Computed values

* PdTeI₂ (#2), hole-type charge carriers: HSE06 + SOC maximum power factor divided by relaxation time at 600 K 25 ×10¹⁰ W/(m K² s), maximum power factor divided by relaxation time at 900 K 39 ×10¹⁰ W/(m K² s)
* Zr₅In₂Si₂ (#64): r2SCAN meta-GGA density of electronic states at εF 0.54 per eV per atom
* K2V2Br5Cl (Amm2): r2SCAN meta-GGA (remark: not the ground state) formation energy per atom -1.70 eV per atom
* RbSb(AsO4)2 (P-3): r2SCAN meta-GGA average electron effective mass 0.64 m₀
* TlAgZrSeS₂ (#11): r2SCAN meta-GGA me* (DOS) 3.9 m₀, CB effective density of states at 300 K 1.9e+20 per cm³, energy separation to the next conduction band 0.16 eV, effective hole mass 0.86 m₀, density-of-states mass md* for holes 1.8 m₀, Nv at 300 K 6.3e+19 per cm³
* Rb₂TlPO₄ (#44): HSE06 hybrid DFT volume 19.4 Å³ per atom
* Ba6SrCa2Zn3 (Cmm2), +1.5% biaxial strain in the (001) plane: PET-MAD-S 1.6 (machine-learned potential) (remark: without LO-TO splitting) maximum zone-center phonon frequency (no LO-TO splitting) 134 cm⁻¹
* Pm₅Ag₃ (#123): r2SCAN meta-GGA (remark: 4f moments left out) net magnetic moment μ 0.00 μB/atom
* CdBeTe₂ (#26): r2SCAN+rVV10 and r2SCAN (remark: signs depend on the cell's orientation) piezoelectric stress coefficient e15 -0.04 C/m2, piezoelectric stress coefficient e24 -0.05 C/m2, piezoelectric stress coefficient e31 -0.04 C/m2, piezoelectric stress coefficient e32 -0.06 C/m2, piezoelectric stress coefficient e33 -0.02 C/m2
* Ni₄Pt₅ (#139): r2SCAN meta-GGA nickel site moment 1.02 Bohr magnetons
* ScGa₂AlN₄ (#156), biaxial ε∥ = -3%, (0001) plane: r2SCAN meta-GGA lattice parameter along the a axis 3.144 Å, lattice parameter c 10.68 Å, mass per unit volume 4.856 g cm⁻³, mean nearest-neighbour (NN) spacing 1.923 Å, shortest N nearest-neighbour distance 1.872 Å, maximum first-shell bond length around nitrogen 2.135 Å
* RbRaVS₄ (#11): r2SCAN+rVV10 formation energy per atom -1.60 eV per atom
* NiSn (#55): r2SCAN meta-GGA hyperbolic bandwidth 0.00 eV, interband ε2 averaged over 800–2500 nm 31
* YPt2In (P21/m): r2SCAN meta-GGA (remark: doubtful) density of states N(E) averaged over approximately EF ± 0.2 eV 0.481 states/eV per atom
* Co₃Pd₄ (#139): r2SCAN meta-GGA (remark: the magnetic order is undecided) maximum atomic magnetic moment μ_max 2.14 Bohr magnetons, Js 0.89 T, unsigned degree of spin polarisation at EF 67 %, magnetic energy difference ΔE = E_other − EFM (lowest-energy other order) 4 meV per magnetic atom
* Pd6GaGe (I-42m): r2SCAN meta-GGA bulk elastic modulus 168 GPa
* ZrTi₃N₄ (#221): r2SCAN meta-GGA electrical resistivity of a square nanowire 8 nm wide at 300 K (r2SCAN, with any SOC correction) 27.5 μΩ·cm, Drude relaxation time at 300 K (r2SCAN, with any spin-orbit correction) 3.8 fs, Ziman resistivity ρe-ph at T = 77 K 2.31 μΩ·cm, Drude plasma frequency from r2SCAN, SOC-corrected where applicable 7.57 eV, (1/ρ)(dρ/dT) of the phonon-limited resistivity at 300 K in r2SCAN with any SOC correction 0.409 % per K, resistivity anisotropy ρ_max/ρ_min (r2SCAN, with any spin-orbit correction) 1.00
* Ag₂CdSnSe₂S₂ (#42): r2SCAN+rVV10 mean Bader effective charge QB of Ag 0.38 e, mean Bader effective charge QB of Cd 0.88 e, mean Bader effective charge QB of Sn 1.43 e, mean Bader effective charge QB of Se -0.69 e, mean Bader effective charge QB of S -0.84 e
* a-Sb₀.₂₄Se₀.₇₆: r2SCAN+rVV10 mass density ρm 4.839 g cm⁻³, mean bond length 2.554 Å, energy of formation -0.062 eV per atom
* Sr₂LaInSe₅ (#36): r2SCAN+rVV10 energy above hull (E_hull) 39 meV per atom, E_coh per atom 4.58 eV per atom, mass per unit volume 5.33 g cm⁻³
* Pb2GeO6 (P42/mnm), temperature: 300, grain: 50: r2SCAN meta-GGA (remark: without scattering by electrons) phonon thermal conductivity κph in the direction where it is highest, from the Boltzmann equation with r2SCAN at 300 K 9.95 W m-1 K-1, isotopically pure average lattice thermal conductivity at 300 K (r2SCAN, BTE) 9.11 W m-1 K-1, lattice thermal conductivity κa at 300 K from r2SCAN BTE calculations 9.95 W m-1 K-1, component of the lattice thermal conductivity tensor along b at 300 K (DFT-r2SCAN, BTE) 9.95 W m-1 K-1, r2SCAN BTE lattice thermal conductivity along c at 300 K 7.30 W m-1 K-1
* Ba₃Sr₁₂Mg (#123): r2SCAN meta-GGA magnesium site moment -0.09 Bohr magnetons
* CsGa₂RuO₆ (#63): r2SCAN+rVV10 formation energy per atom -1.73 eV per atom
* PtCu (Pm-3m): r2SCAN meta-GGA volume 13.4 Å³ per atom
* Zr₃Te₂ (#139): r2SCAN+D4 barrier height for layer gliding 5.69 meV Å⁻², interlayer sliding barrier (at the harder gap if there are two) 5.69 meV Å⁻²
* Ba2Sb2O7 (Imma): r2SCAN meta-GGA mass per unit volume 6.42 g cm⁻³, formation energy ΔEcp relative to the most competing phases 19 meV per atom, E_coh per atom 4.88 eV per atom
* Al₂CrS₄ (#82): r2SCAN meta-GGA vibrational free energy at 50 K 48 meV per atom, vibrational free energy at 100 K 46 meV per atom, vibrational free energy at 200 K 33 meV per atom, vibrational free energy at 298 K 10 meV per atom, vibrational free energy at 600 K -97 meV per atom, vibrational free energy at 1000 K -298 meV per atom
* CsAgPuCl₆ (#163): r2SCAN+U energy above hull (E_hull) 27 meV per atom, mass per unit volume 3.54 g cm⁻³
* AgCdGaTe3 (Cm), holes: r2SCAN + SOC (remark: The undoped crystal's own electrons and holes change the coefficient by 10 μV/K or more up to 10¹⁹ per cm³ at 600 K and up to 10¹⁹ at 900 K, and the second set's often at heavier doping and lower temperature too. Those values, of which some even have their sign reversed, hang on the gap, and on giving electrons and holes the same relaxation time. r2SCAN usually makes a gap too narrow. HSE06 gives these bands a gap of 0.61 eV) maximum power factor divided by relaxation time at 300 K 7.2 ×10¹⁰ W/(m K² s), maximum power factor divided by relaxation time at 600 K 18 ×10¹⁰ W/(m K² s), maximum power factor divided by relaxation time at 900 K 27 ×10¹⁰ W/(m K² s)
* SrAlON (#29): HSE06 hybrid DFT calculated band gap 3.34 eV
* In4AlAs5 (I-4m2): GGA-PBEsol frequency of the lowest Γ-point optical mode (negative values denote imaginary frequencies) 43.16 cm⁻¹
* inverse perovskite Nd₃PbN: r2SCAN meta-GGA volume 25.3 Å³ per atom